Calculated properties

Compound	Space group	Theory	Remark	Mixing enthalpy with respect to Cmmm SrCu2O3 and Cmmm PbCu2O3 [meV/atom]
SrPbCu4O6	C2/m	LAK	doubtful: it includes the strain energy of another functional's geometry	-2.915